We ran r2SCAN on Li4ZnBeO4 (I-42m) and found that its conventional cell volume is 167.2 Å³ and its number of atoms in the cell is 20.
We ran r2SCAN on monoclinic CaRuInGe$_2$ (C2/m) and found that its conventional cell volume (Z = 4) is 415.4 Å³.
We ran r2SCAN on tetragonal Yb$_2$Cu$_2$In (P4/mbm) and found that its conventional cell volume (Z = 2) is 209.3 Å³ and its volume per atom is 20.93 Å³.
When trigonal Hf$_2$CH (P3m1) is calculated with r2SCAN, the conventional cell volume (Z = 1) is 50.24 Å³ and the volume per atom is 12.56 Å³.
We ran r2SCAN on monoclinic YScCr$_2$Si$_2$C (Cm) and found that its conventional cell volume is 219.7 Å³ and its number of formula units Z is 2.
We ran r2SCAN on trigonal NaZr$_3$Se$_6$ (P$\bar{3}$1m) and found that its conventional cell volume is 273.2 Å³ and its number of atoms in the cell is 10.
We ran r2SCAN+D3(BJ) on tetragonal GeO$_2$ and found that its conventional cell volume (6 atoms) is 55.44 Å³ and its volume per atom is 9.239 Å³.
We ran LDA on B2NP (R3m) and found that its conventional cell volume (hexagonal axes, Z = 3) is 102.3 Å³.
We ran MS2 on trigonal Li$_4$Se$_3$S (P3m1) and found that its conventional cell volume is 146.9 Å³ and its number of formula units Z is 1.
We ran r2SCANh on Ag3BiSe4 (P21/c) and found that its conventional cell volume (32 atoms) is 792.0 Å³ and its volume per atom is 24.75 Å³.
When tetragonal Nb$_7$Ru (I4/mmm) is calculated with PBEsol, the conventional cell volume is 270.1 Å³ and the number of atoms in the cell is 16.
We ran r2SCAN on cubic VRhSn (F$\bar{4}$3m) and found that its conventional cell volume (Z = 4) is 217.6 Å³.
When HfMnPt2 (I4/mmm) is calculated with PBEsol, the conventional cell volume is 124.5 Å³ and the number of atoms in the cell is 8.
We ran PBE on cubic AuCo$_4$GaS$_8$ (F$\bar{4}$3m) and found that its conventional cell volume (56 atoms) is 910.9 Å³ and its volume per atom is 16.27 Å³.
We ran rVV10 on tetragonal Hf$_2$Zr$_3$In (P4/mmm) and found that its conventional cell volume is 138.9 Å³ and its number of atoms in the cell is 6.
When MnAu3Al (Cmcm) is calculated with r2SCAN, the conventional cell volume is 328.4 Å³ and the number of formula units Z is 4.
We ran vdW-DF-cx on rhombohedral BaLa$_2$Ir (R$\bar{3}$m) and found that its conventional cell volume (hexagonal axes) is 436.5 Å³ and its number of atoms in the cell is 12.
When rhombohedral YInSe$_2$ (R$\bar{3}$m) is calculated with r2SCAN, the conventional cell volume (hexagonal axes, Z = 3) is 343.3 Å³.
When cubic LiCa$_3$Ni$_4$H$_{12}$ (Im$\bar{3}$m) is calculated with r2SCAN, the conventional cell volume is 327.6 Å³ and the number of formula units Z is 2.
We ran r2SCAN+rVV10 on tetragonal Ba$_8$Bi$_5$I (I$\bar{4}$) and found that its conventional cell volume is 1195 Å³ and its number of atoms in the cell is 28.
When tetragonal CaTl$_2$GeSe$_4$ (I$\bar{4}$2m) is calculated with r2SCAN+rVV10, the conventional cell volume (Z = 2) is 444.1 Å³ and the volume per atom is 27.75 Å³.
We ran revTPSS on tetragonal NbRuAl$_2$ (P4/mmm) and found that its conventional cell volume is 59.62 Å³ and its number of atoms in the cell is 4.
When hexagonal ZrNbVN$_3$ (P6$_3$22) is calculated with r2SCAN, the conventional cell volume (12 atoms) is 130.5 Å³ and the volume per atom is 10.88 Å³.
We ran r2SCAN on tetragonal YPd$_4$Al$_8$ (I4/mmm) and found that its conventional cell volume (Z = 2) is 416.8 Å³.
When PuCmFe4 (R-3m) is calculated with r2SCAN, the conventional cell volume (hexagonal axes, 72 atoms) is 1185 Å³.
When TiV6Ga (Amm2) is calculated with r2SCAN, the conventional cell volume is 221.5 Å³ and the number of atoms in the cell is 16.
When cesium platinum uranium selenide (Cs2Pt3USe6) (Fmmm, #69) is calculated with r2SCAN+rVV10, the conventional cell volume is 2756 Å³ and the number of formula units Z is 8.
When rhombohedral TiSnZrS$_3$Se$_3$ (R3) is calculated with r2SCAN+D3(BJ), the conventional cell volume (hexagonal axes, 27 atoms) is 631.3 Å³.
When tetragonal Bi$_2$RuAlO$_6$ (P4/mmm) is calculated with MACE-MPA-0 (machine-learned potential), the conventional cell volume is 118.2 Å³ and the number of formula units Z is 1.
We ran PBEsol on orthorhombic SnSi$_3$CGe$_3$ (Pmm2) and found that its conventional cell volume is 156.8 Å³, its number of atoms in the cell is 8 and its volume per atom is 19.60 Å³.
We ran r2SCAN+rVV10 on Rb5AtCl4 (C2/m) and found that its conventional cell volume is 761.6 Å³ and its number of formula units Z is 2.
We ran PBEsol+D3 on orthorhombic KRbCl$_2$F$_2$ (Cmcm) and found that its conventional cell volume (24 atoms) is 542.0 Å³.